Calculated properties

r²SCAN+rVV10 predicts that InSbS3 (space group C2/m) has a shortest Sb–S distance of 2.52 angstrom and a shortest In–S distance of 2.54 angstrom. r²SCAN+rVV10 predicts that C28H28N2Ni2O14 (space group P-1) has an energy above the convex hull of 176 meV/atom, an E_coh per atom of 5.05 eV/atom and a mass per unit volume of 1.83 g/cm^3. r²SCAN+U shifted to the HSE06 gap predicts that VEuSrO2Br2 (space group I4mm) has a refractive index at 589 nm (E ⊥ c) of 2.10 and a RI at 589 nm (along c) of 2.11. HSE12s gives IrCaP(001) (space group P2_13) (12.3 Å thick) a calculated VBM–CBM gap of 0.0 eV. r2SCAN predicts that Pd2Se(110) (space group C2/c) (outermost layer Se, subsurface Pd) has a WF of 4.9 eV. r²SCAN+D3(BJ)-ATM predicts that a sheet of WMo2ReSe8 (space group Pm) (1 layer) has a cleavage energy Ecl of 0.3 J m⁻². HSE06 + SOC predicts that electrons as charge carriers in TiSrSi2O7 (space group Cmcm) has a thermopower at 600 K for a doping level of 1e+18 cm⁻³ of -785 uV/K, a thermopower at 600 K for a doping level of 1e+19 cm⁻³ of -587 uV/K, a thermopower at 600 K for a doping level of 1e+20 cm⁻³ of -388 uV/K and a thermopower at 600 K for a doping level of 1e+21 cm⁻³ of -190 uV/K. r²SCAN with HSE06 band edges predicts that the Mg_La defect in La2Si2O7 (space group P1) (Wyckoff position 1a (0.06, 0.53, 0.48)) (remark: further charges may be stable) has a (0/−) charge transition level above the VBM of 1.17 eV and a (0/−) charge transition level below the CBM of 4.99 eV. r²SCAN+rVV10 gives Bi2GeTe4 (space group R-3m) (remark: without spin-orbit coupling) a calculated VBM–CBM gap of 0.8 eV. Experiment gives it a band gap of 0.18 eV. HSE06 predicts that Mn2S3O12 (space group C2/c) has a calculated VBM–CBM gap of 2.8 eV. r²SCAN + SOC gives AlGaAg2O4 (space group I-4) a spin-orbit-induced spin splitting in the valence band of 34 meV and a spin-splitting energy ΔE (CB) of 0.00 meV. r2SCAN predicts that Y2Si3O3N4 melilite has a formation energy per atom of -2.3 eV/atom. r2SCAN gives V2K2Rb2O7 (space group C2/m) an O 2p orbital occupancy per atom of 4.9 and an occupied O 2p band center relative to the valence band maximum of -1.54 eV. r2SCAN gives SnPtPr (space group Pnma) an ε2 at 0.5 eV excluding the intraband (Drude) term of 40, an ε2 at 0.75 eV excluding the intraband (Drude) term of 27, an ε2 at 1 eV excluding the intraband (Drude) term of 26, an ε2 at 1.25 eV excluding the intraband (Drude) term of 24, an ε2 at 1.5 eV excluding the intraband (Drude) term of 18 and an ε2 at 2 eV excluding the intraband (Drude) term of 12. r2SCAN predicts that NaPSSe2 (space group Immm) has a lowest ω_opt(Γ) (< 0 if imaginary) of -51.85 1/cm. r²SCAN+rVV10 predicts that the (11-1) surface of Na4TeO5 (space group P-1) has a surface ionization potential of 5.0 eV. r2SCAN gives BiAgTeO6 (space group P-31c) a shear modulus of 19.5 GPa, an elastic modulus of 54.0 GPa, a Poisson's ratio σ of 0.39, a mass per unit volume of 7.02 g/cm^3, a bulk modulus under hydrostatic loading of 60.1 GPa and an A^U of 4.7. r2SCAN predicts that TlPbRbBr6 (space group P312) (+0.75% (11-20) biaxial strain) has an a-axis length of 7.604 angstrom, a unit cell dimension c of 7.381 angstrom, a mass per unit volume of 4.424 g/cm^3, a mean distance to the closest neighbouring atom of 2.885 angstrom, a shortest Tl–neighbor distance in the first coordination shell of 2.777 angstrom and a longest center-to-vertex distance in the Tl coordination polyhedron of 2.784 angstrom. r²SCAN+rVV10 gives YTlSiS4 (space group P2_12_12_1) an average partial charge on thallium by Bader partitioning of 0.71 e, an average partial charge on yttrium by Bader partitioning of 2.05 e, an average partial charge on silicon by Bader partitioning of 2.71 e and an average partial charge on sulfur by Bader partitioning of -1.37 e. r2SCAN predicts that orthorhombic RuB2 has an ε2 at 0.5 eV excluding the intraband (Drude) term of 7.4, an ε2 at 0.75 eV excluding the intraband (Drude) term of 13, an ε2 at 1 eV excluding the intraband (Drude) term of 18, an ε2 at 1.25 eV excluding the intraband (Drude) term of 19, an ε2 at 1.5 eV excluding the intraband (Drude) term of 23 and an ε2 at 2 eV excluding the intraband (Drude) term of 18. r²SCAN+rVV10 predicts that K2SeBr4 (space group I4/mmm) has an electron DOS effective mass of 2.7 m₀, a conduction band effective density of states Nc at room temperature of 1.1e+20 cm^-3, a splitting between the lowest and second-lowest conduction bands of 0.89 eV, an effective mass of a hole (m*h) of 5.9 m₀, a m*_DOS,h of 10 m₀ and an effective density of states for holes at room temperature of 8.1e+20 cm^-3. r2SCAN gives AuScY2N (space group P4/mmm) a Fermi-level DOS including spin-orbit effects of 0.48 per eV per atom. r2SCAN predicts that Hf3Ba4O10 (space group I4/mmm) has a mean CLTE (100 K) of 4.7 10⁻⁶/K, a mean CLTE (200 K) of 6.4 10⁻⁶/K, a mean CLTE (300 K) of 7.3 10⁻⁶/K, a mean CLTE (400 K) of 7.8 10⁻⁶/K, a mean CLTE (500 K) of 8.1 10⁻⁶/K and a mean CLTE (700 K) of 8.3 10⁻⁶/K. r²SCAN+U predicts that NbMn3O8 (space group Cc) has a single-crystal elastic constant C46 of 3.6 GPa. G0W0 with the Bethe-Salpeter equation (from r²SCAN) gives W8Sn5O22 (space group P6_3/m) a calculated optical energy gap from BSE on top of G0W0 of 2.25 eV, a lowest zero-momentum exciton energy EX (G0W0/BSE) of 2.31 eV and a calculated exciton binding energy included in the optical gap of 0.32 eV. PBEsol predicts that ordered Mg0.2Cd0.8Te (space group I-4m2) (remark: doubtful) has a static dielectric constant ε0 of 11. HSE06 predicts that NH4ScAs2O7 (space group P2_1/c) has a calculated smallest direct band-gap energy Eg,dir of 6.01 eV, a calculated Eg^SOC of 5.95 eV, a mass per unit volume of 3.00 g/cm^3 and an E_hull (compound itself excluded from the hull) of 30 meV/atom. PET-OMAD-S (machine-learned potential) predicts that YRuIr (space group Imma) (-3% biaxial strain in the (001) plane) has a lowest ω_opt(Γ) (< 0 if imaginary) of 69.99 1/cm. r²SCAN+SOC predicts that the neutral Vac_Mg defect in Pt9ZrMg2 (space group P4/mmm) (24-atom supercell, elemental reference states) (remark: doubtful: it includes the strain energy of another functional's geometry) has a formation energy of 3.4 eV. r2SCAN predicts that Ga3AuMg (space group P2_1/m) has a calculated Eg^SOC of 0.00 eV. r²SCAN+rVV10 predicts that PbNaCsS2 (space group C2/m) has a magnitude of CQ(Na) of 1.68 MHz, a max. NQR freq. (Na) of 0.896 MHz, an electric field gradient Vzz at Pb of -22.1 ×10²¹ V/m² and a quadrupole asymmetry parameter for lead of 0.52. r²SCAN+U predicts that NpCdSr2O6 (space group P2_1/c) has an energy above the convex hull of 0.0 meV/atom and a mass per unit volume of 6.95 g/cm^3.